{"formula": "LaCoAl", "sg": "C2/m", "xc": "DFT-r2SCAN", "bulk elastic modulus [GPa]": 59}
{"formula": "Pb₃Nb₂HfO₉", "sg": "P-3m1", "xc": "DFT-HSE06", "computed VBM–CBM gap [eV]": 0.0}
{"formula": "BaCa₂MgCu", "sg": "P4/mmm", "xc": "DFT-r2SCAN", "worst-axis resistivity scaling figure of merit ρ_0 × λ [×10⁻¹⁶ Ω m²]": 28.7, "spin polarization P of the electric current [%]": -18}
{"formula": "InMnVF₆", "sg": "P312", "xc": "DFT (LDA)", "net spin moment [μ_B/atom]": 0.8}
{"formula": "Ag3AsS4", "sg": "Pmn21", "case": "interstitial H", "xc": "DD-RSH-CAM", "charge-state transition level (+/-) referenced to the VBM [eV]": 1.45, "charge-state transition level (+/-) under the CBM [eV]": 0.52}
{"formula": "AcReO4F2", "sg": "P1", "xc": "DFT-r2SCAN", "m*_h (8° off [1−10]) [m_0]": 3.5, "hole mass 10° off the ab-plane normal [m_0]": 10, "m*_h (5° off [110]) [m_0]": 25}
{"formula": "PrTi₂Al₂₀", "sg": "Fd-3m", "xc": "DFT-r2SCAN", "R(450 nm) [%]": 66, "R(550 nm) [%]": 70, "R(633 nm) [%]": 72, "R(650 nm) [%]": 73}
{"formula": "ordered BaMg₀.₅Zn₂.₅", "sg": "P1", "xc": "DFT-r2SCAN", "worst-axis resistivity scaling figure of merit ρ_0 × λ [×10⁻¹⁶ Ω m²]": 34.6}
{"formula": "NbMoN", "sg": "P4/nmm", "xc": "OFR2", "average DOS within approximately ±0.4 eV of the Fermi level [states/eV per atom]": 0.317}
{"formula": "Sr₂Ru₇O₁₈", "sg": "P-1", "xc": "DFT-r2SCAN", "energy above the ground-state hull [meV atom⁻¹]": 15, "cohesive energy (E_coh) [eV atom⁻¹]": 5.15, "calculated density [g/cc]": 6.16}
{"formula": "stannite Cu₂ZnGeSe₄", "xc": "DFT-r2SCAN", "unit cell dimension a [angstrom]": 5.580, "lattice parameter c [angstrom]": 11.187, "expt.": "a = 5.61, c = 11.047 Å (stannite, 300 K)"}
{"formula": "Al₇AsSb₆", "sg": "I-4m2", "xc": "DFT-HSE06", "computed VBM–CBM gap [eV]": 1.6}
{"formula": "double perovskite La₂ZnTiO₆", "case": "electrons in the conduction band", "xc": "HSE06 + spin-orbit coupling", "thermopower at 600 K for a doping level of 1e+18 cm⁻³ [μV/K]": -774, "thermopower at 600 K for a doping level of 1e+19 cm⁻³ [μV/K]": -576, "thermopower at 600 K for a doping level of 1e+20 cm⁻³ [μV/K]": -378, "thermopower at 600 K for a doping level of 1e+21 cm⁻³ [μV/K]": -187}
{"formula": "Ca2SiGeO6", "sg": "Pmc21", "xc": "DFT-PBEsol", "lowest Γ-point phonon frequency excluding acoustic modes (imaginary reported as negative) [cm-1]": 52.51, "one-third of the trace of the high-frequency dielectric tensor": 3.249, "direction-averaged n(0)": 1.802}
{"formula": "CuPt-ordered Ga₀.₅Al₀.₅As", "xc": "HSE06 + spin-orbit coupling", "relaxation-time-normalized electrical conductivity of the undoped crystal parallel to the a axis at 900 K [×10¹⁸ per Ω m s]": 0.00022, "σ_c/τ (undoped, 900 K) [×10¹⁸ per Ω m s]": 0.00015}
{"formula": "Sr₄TiRuO₈", "sg": "Cmmm", "xc": "DFT-r2SCAN", "average phonon frequency ⟨ω⟩ [cm-1]": 293, "first-moment Debye temperature [K]": 562, "maximum phonon gap width Δω_max [cm-1]": 108, "energy of zero-point lattice vibrations [meV atom⁻¹]": 54.5, "constant-volume specific heat capacity at 298 K [kJ/(kg K)]": 0.460}